triclinic Cs$_{4}$V$_{2}$O$_{3}$(SO$_{4}$)$_{4}$ (P$\bar{1}$) | r2SCAN shifted to the HSE06 gap | onset of direct absorption at 1 per μm: 3.40 eV | calculated onset above band gap: 0.01 eV | onset of direct absorption at 10 per μm: 3.84 eV | direct absorption at 589 nm: 0.00 per μm | efficiency of an ideal solar cell 0.5 μm thick by direct absorption: 0.7 %